ε-dititanium nitride by DFT-r2SCAN → vibrational free energy (50 K) 67 meV/atom, vibrational free energy (100 K) 66 meV/atom, vibrational free energy (200 K) 59 meV/atom, vibrational free energy (298 K) 45 meV/atom, vibrational free energy (600 K) -34 meV/atom, vibrational free energy (1000 K) -195 meV/atom
Ca2 Cu1 O8 Rh3 (Cm) by PBEsol+U (remark: signs depend on the cell's orientation) → piezoelectric stress coefficient (e11) 0.12 C/m², piezoelectric stress coefficient (e12) 0.26 C/m², piezoelectric stress coefficient (e13) -0.22 C/m², piezoelectric stress coefficient (e15) 0.76 C/m², piezoelectric stress coefficient (e24) 0.36 C/m², piezoelectric stress coefficient (e26) 0.31 C/m²
ferroelectric lithium tantalate (R3c), +2% uniaxial strain along [1-100], other dimensions held by DFT-r2SCAN (remark: doubtful) → hole mass (harmonic mean over directions) 2.180 m_e
Al4 La1 Pd2 Rh1 (R-3m) by DFT-r2SCAN → field gradient Vzz (Pd) -1.73 ×10²¹ V/m², field gradient's asymmetry (Pd) 0.00, quadrupole coupling size (Pd) 27.6 MHz, highest NQR line (Pd) 8.29 MHz
Ga4 N2 P1 Sb1 (Pmm2) by DFT-PBEsol → density of states within about 0.4 eV of the Fermi level 0.224 states/eV per atom
tungsten triselenide (Pm-3m), +0.8% biaxial strain in the (001) plane by GFN1-xTB (tight binding) (remark: without LO-TO splitting) → highest zone-center phonon 270 cm⁻¹
F7 Rb3 Se1 (P4/mbm) by DFT-r2SCAN → distance to the next valence band 0.00 eV
Ca2YMoO6 (C2/m) by r²SCAN+U → energy above hull 53 meV/atom, density 4.56 g/cm³
Cu3MnS4 (I-42m) by DFT-r2SCAN → mean Bader charge (Cu) 0.65 e, mean Bader charge (Mn) 1.23 e, mean Bader charge (S) -0.79 e
Na3 O6 Sc1 Tm2 (C2/m) by DFT-r2SCAN → distance to the next valence band 0.00 eV
Ga1 Se2 (P1), Ga vacancy, site 1a at 0 0 0 by r²SCAN+rVV10 with HSE06 band edges (remark: further charges may be stable) → zero phonon line (electron capture at charge -1) 1.05 eV, relaxation energy (electron capture at charge -1) 0.22 eV, mean phonon energy (electron capture at charge -1) 15 meV, lower bound on the Huang Rhys factor (electron capture at charge -1) 14.5, emission peak if radiative (electron capture at charge -1) 0.83 eV
Ca2 F8 Ga1 Na1 (Cmmm) by DFT-r2SCAN → quadrupole coupling size (Ca) 1.82 MHz, highest NQR line (Ca) 0.381 MHz, field gradient Vzz (Ga) 2.76 ×10²¹ V/m², field gradient's asymmetry (Ga) 0.66, quadrupole coupling size (Ga) 11.4 MHz, highest NQR line (Ga) 6.10 MHz
La1 O8 V2 Y1 (I-4m2), at 300 K by DFT-r2SCAN → cubic forces at classical thermal displacements percent of harmonic 14, four phonon percent of heat carrying phonons scattering 11, tunnelling percent of conductivity 7
L12 TiCo3, Pt at the Co position, 1 in 24 by PBEsol+DMFT → largest lasting moment of a d shell in the paramagnet 0.343 μB
cubic dicalcium stannide by DFT-HSE06 → calculated band gap 1.1 eV; vs lab value: Ca2Sn (PbCl2 type, Pnma): band gap = 0.9 eV
C6 Cs2 Fe1 N6 Rb1 (P21/c) by DFT-HSE06 → calculated least direct gap 3.15 eV
H1 K1 O8 P2 Zn2 (P-1) by DFT-r2SCAN → bulk modulus 45 GPa
Eu1 Gd1 H6 Na1 (P3) by DFT-r2SCAN → energy above hull 0.0 meV/atom, cohesive energy 2.96 eV/atom, density 5.10 g/cm³
Mn1 Nb2 (I4/mmm) by DFT-r2SCAN (remark: metallic, and in good metals electrons carry most of the heat) → bulk over shear modulus 2.77, longitudinal sound speed 6.02 km/s, transverse sound speed 2.97 km/s, mean sound speed 3.33 km/s, Debye temperature 397 K, minimum lattice thermal conductivity 1.1 W/(m K)
Cd2 Cs2 Sn1 Te4 (C2/m) by DFT (LDA) → hole mass (harmonic mean over directions) 0.739 m_e
In2 Ir1 O5 (C2/c) by DFT-r2SCAN → largest atomic moment 0.45 μB, magnetisation 0.00 T, lead of parallel spins over the best other order -18 meV per magnetic atom
Mo3 Nb1 W1 (R3m) by MACE-MPA-0 (machine-learned potential) (remark: without LO-TO splitting) → highest zone-center phonon 244 cm⁻¹
C26H28CoN6O8 (P-1) by r²SCAN+rVV10 → electrons per atom (filled shells, N 2p) 3.7, band centre from the valence band top (filled shells, N 2p) -5.45 eV, electrons per atom (filled shells, H 1s) 0.6, band centre from the valence band top (filled shells, H 1s) -7.30 eV, electrons per atom (filled shells, Co 3d) 7.2, band centre from the valence band top (filled shells, Co 3d) -1.78 eV
Bi2 I1 La1 O4 (P4/mmm) by DFT-r2SCAN → highest mode slope 4.7 cm-1/GPa, highest mode Gruneisen parameter 0.57, least Gruneisen parameter of modes from 50 cm-1 0.37, bulk modulus 60 GPa
Ni4 Si4 Zr3 (Immm) by DFT-r2SCAN → mean Bader charge (Zr) 1.59 e, mean Bader charge (Ni) -0.59 e, mean Bader charge (Si) -0.61 e
Cs2 I6 K3 Tl1 (C2/m) by r²SCAN+rVV10 → volume 47 Å³ per atom
Bi1 Ca1 N1 O5 (Imm2) by r²SCAN+rVV10 → electron effective mass 1.10 electron masses
Y3Pd3InAl2 (Amm2) by DFT-r2SCAN → colour CIELAB (L*) 75, colour CIELAB (a*) 0.00, colour CIELAB (b*) 2, colour CIELAB (C*) 2
L11 PtCu by DFT-r2SCAN → phonon-limited resistivity at 300 K 3 μΩ cm
Hf13 S24 (P-1) by DFT-r2SCAN → states at the Fermi level per eV per atom of its element (Hf 5d) 0.62, states at the Fermi level per eV per atom of its element (S 3p) 0.082
Cs2La2Ti3O10 (Fmm2) by DFT-r2SCAN → field gradient Vzz (Cs) 11.7 ×10²¹ V/m², field gradient's asymmetry (Cs) 0.00, quadrupole coupling size (Cs) 0.969 MHz, highest NQR line (Cs) 0.208 MHz, field gradient Vzz (La) 2.04 ×10²¹ V/m², field gradient's asymmetry (La) 0.26
Cu2 Mo1 O6 (P42/mnm) by r²SCAN+U → volume 10 Å³ per atom